Simulation summary

According to r2SCAN and r2SCAN+rVV10, Al2BiSb in #122 has a largest Pockels coefficient of 2.36 pm/V, a largest n3r of 98.1 pm/V and a largest n3r over the permittivity along the field of 7.33 pm/V.

According to r2SCAN shifted to the HSE06 gap, H6KRhZn in #149 has a refractive index at 589 nm (across c) of 2.09 and a refractive index at 589 nm (along c) of 1.84.